{"formula": "Se8 Ta1 W3", "sg": "Pmm2", "case": "+0.8% biaxial strain parallel to (010)", "xc": "optB88-vdW", "density of states within about 0.4 eV of the Fermi level [states/eV per atom]": 0.286}
{"formula": "Co2 Fe2 Mn1 Sc1", "sg": "Imm2", "xc": "r2SCAN", "density of states within about 0.4 eV of the Fermi level [states/eV per atom]": 0.440, "spin polarisation near the Fermi level [%]": -43.54, "highest zone-centre vibration of the computed cell [cm⁻¹]": 367.2, "largest spin moment on one atom [μB]": 3.806, "energy of mixing from ScMnFe4 and ScMnCo4 in the F-43m structure [meV/atom]": -89.75}